Simulation summary

RbFeF4 (rubidium iron tetrafluoride) in P4/mmm, #123 was studied in r²SCAN+U, where its unit cell volume (6 atoms) equals 97.14 Å³ and its volume per atom equals 16.19 Å³.
Within DFT-HSE06, PdGe2O6 in Pnnm, #58 is found to have a unit cell volume (18 atoms) of 173.3 Å³ and a volume per atom of 9.630 Å³.
Within r²SCAN+SOC, ZrVGa in I4/mmm, #139 is found to have a unit cell volume of 206.0 Å³, a number of formula units Z of 4 and a volume per atom of 17.16 Å³.
Within DFT-r2SCAN, IrAl2 in Pnma is found to have a unit cell volume (12 atoms) of 177.0 Å³ and a volume per atom of 14.75 Å³.
BaPbHf2O6 in Amm2, #38 was studied in DFT (LDA), where its unit cell volume (Z = 2) equals 278.7 Å³ and its volume per atom equals 13.93 Å³.
Ti2As3S in P4mm, #99 was studied in MACE-MPA-0 (machine-learned potential), where its unit cell volume equals 100.8 Å³ and its number of formula units Z equals 1.
Within DFT-r2SCAN, La3Tl in Pm-3m is found to have a unit cell volume (Z = 1) of 130.9 Å³.
Within DFT (LDA), In3Ga3N4As2 in P3m1 is found to have a unit cell volume of 198.8 Å³ and a number of atoms in the cell of 12.